Computed values

crystal; space group; method; remark; net magnetic moment [μB/formula unit]
C8Sc3Zr6; R-3; r²SCAN; the magnetic order is undecided; 0.93
HSiSr; R-3m; r²SCAN; -; 0.00
Ba2Cl4I2Ni; I4/mmm; SCAN; another spin order may be lower; 2.00
Fe4LiNa3Se8; P1; HSE; -; 0.00